Calculated properties

Sr2SnSbSe5 (#36)
functional: r²SCAN+rVV10
states at the Fermi level: 0.17 per eV per atom

C4F6 (#166), biaxial ε_∥ = +2%, (0001) plane
functional: HSE06+D3
lowest optical phonon at the zone centre (negative if imaginary): -39.92 cm⁻¹

HfV14W (#65)
functional: r2SCAN
nearest neighbours (V–V): 2.52 Å
nearest neighbours (Hf–V): 2.65 Å
nearest neighbours (V–W): 2.65 Å

Au2GaSn (#59)
functional: r2SCAN
states at the Fermi level: 0.29 per eV per atom

C14H8AuFeN7 (C2/m)
functional: r²SCAN+rVV10
field gradient Vzz (Fe): -2.90 ×10²¹ V/m²

Ag2HgSiSe2S2 (#42)
functional: r2SCAN
vibrational free energy (50 K): 29 meV/atom
vibrational free energy (100 K): 22 meV/atom
vibrational free energy (200 K): -5 meV/atom
vibrational free energy (298 K): -42 meV/atom
vibrational free energy (600 K): -199 meV/atom
vibrational free energy (1000 K): -465 meV/atom

Ta3N2 (#167)
functional: rSCAN
formation energy: -1.09 eV/atom

barium nonahydridorhenate (BaReH9) (#194), (11-24) surface plane, terminated by a half-occupied layer of H, with H, a half-occupied layer of H, a half-occupied layer of H and BaReH beneath
functional: r2SCAN
outer atoms move out from slab middle (H): -0.01 Å